We ran DFT-r2SCAN on KCaSb in P63/mmc, No. 194 and found that its density ρ is 3.48 g/cm3, its ΔE vs. competing phases is 66 meV/atom and its E_coh is 2.75 eV/atom.
When KAu2GeTe4 in I-42m, No. 121 is calculated with DFT-r2SCAN, the density ρ is 6.75 g/cm3, the ΔE vs. competing phases is 87 meV/atom, the E_coh is 2.85 eV/atom and the density of states at the Fermi energy is 0.39 per eV per atom.